Simulation summary

compound  symmetry  system  method  remark  result  expt.
tetragonal PbTiO3  P4mm  +1.6% uniaxial strain along [110], other dimensions held  PBE  -  harmonic mean of the directional hole effective masses 0.506 mₑ  -
MgCdBeS3  P3m1, no. 156  -  PBE  -  harmonic mean of the directional hole effective masses 0.535 mₑ  -
Al2GaB3N3P3  P31m, no. 157  -  revPBE  -  harmonic mean of the directional hole effective masses 0.408 mₑ; AlBNP–GaBNP mixing energy (P3m1 endmembers as reference) -1.141 meV per atom  -
6H-SiC  -  +1.5% uniaxial strain along [0001]  r2SCAN  -  harmonic mean of the directional hole effective masses 0.675 mₑ; strain energy 3.891 meV per atom; σ_uniaxial (tensile > 0) 8.304 GPa  SiC (6H, P63mc): hole mass = 1 m_e (p-type, Hall measurements)
cubic GaAs  -  -4.5% biaxial strain in the (111) plane, other dimensions held  r2SCAN+rVV10  -  harmonic mean of the directional hole effective masses 0.162 mₑ; strain energy 61.63 meV per atom; direction-averaged in-plane stress σ_ip (positive for tension) -10.71 GPa  unstrained GaAs (zincblende, F-43m): hole mass = 0.45 m_e
wurtzite BP  -  at 8 GPa  PBEsol  -  harmonic mean of the directional hole effective masses 0.367 mₑ; G_H 172.8 GPa; VRH-averaged elastic modulus E 402.2 GPa; C11 458.2 GPa; C12 86.67 GPa  BP (F-43m) at ambient pressure: shear modulus = 136 GPa, Young's modulus = 324 GPa
rutile SnO2  P42/mnm  at 3 GPa  vdW-DF-cx  -  harmonic mean of the directional hole effective masses 1.447 mₑ  -
NaTaN2  R-3m, no. 166  -2.4% biaxial strain in the (11-20) plane  GLLB-SC  -  harmonic mean of the directional hole effective masses 0.421 mₑ  -
YInN2  R-3m, no. 166  -  PBEsol  -  harmonic mean of the directional hole effective masses 0.422 mₑ; G_H 99.10 GPa; VRH-averaged elastic modulus E 249.3 GPa; C11 324.2 GPa; C12 104.7 GPa  -
CsK3Br4  Pm-3m  -  PBE  doubtful  harmonic mean of the directional hole effective masses 1.296 mₑ  -
Mg3CdZn2S6  Pm  -  vdW-DF-cx  -  harmonic mean of the directional hole effective masses 0.574 mₑ  -
hexagonal La2O3  P-3m1, no. 164  -2% biaxial strain in the (0001) plane  PBEsol  -  harmonic mean of the directional hole effective masses 1.287 mₑ; strain energy 10.17 meV per atom; direction-averaged in-plane stress σ_ip (positive for tension) -5.119 GPa  -
ordered In0.5Al1.5O3  Cm, no. 8  on the lattice of GaAl3O6  PBEsol  doubtful  harmonic mean of the directional hole effective masses 0.988 mₑ  -
Mg2HfSnO6  P4/mmm  -  WC  doubtful  harmonic mean of the directional hole effective masses 1.651 mₑ  -
K4H3Br  Pm-3m  -  PBEsol  doubtful  harmonic mean of the directional hole effective masses 4.771 mₑ  -
cubic Ca3PCl3  -  -  PBEsol+D3(BJ)  -  harmonic mean of the directional hole effective masses 0.438 mₑ  -
AgI  F-43m, no. 216  -  r2SCAN  -  harmonic mean of the directional hole effective masses 0.465 mₑ  -
Cd3HgTe2Se2  Pm, no. 6  -  r2SCAN  -  harmonic mean of the directional hole effective masses 0.153 mₑ  -
otavite (CdCO3)  R-3c, no. 167  -  r2SCAN  -  harmonic mean of the directional hole effective masses 1.632 mₑ  -
B3 BeTe  -  -1% uniaxial strain along [111]  RPBE+D3  -  harmonic mean of the directional hole effective masses 0.271 mₑ  -
HfSiC2  R3m, no. 160  +1% uniaxial strain along [0001]  optB88-vdW  doubtful  harmonic mean of the directional hole effective masses 1.240 mₑ  -
BaPbHfZrO6  Pmmm  -2% uniaxial strain along [010]  r2SCAN  doubtful  harmonic mean of the directional hole effective masses 0.572 mₑ  -
Mn3ZnF8  P2/m, no. 10  -  LDA  -  harmonic mean of the directional hole effective masses 3.283 mₑ; largest local magnetic moment (spin contribution) 4.879 Bohr magnetons  -
Mg2ZnO3  I4/mmm, no. 139  +2.25% biaxial strain in the (001) plane, other dimensions held  PBE+D3(BJ)  -  harmonic mean of the directional hole effective masses 0.900 mₑ; strain energy 10.28 meV per atom; direction-averaged in-plane stress σ_ip (positive for tension) 7.572 GPa  -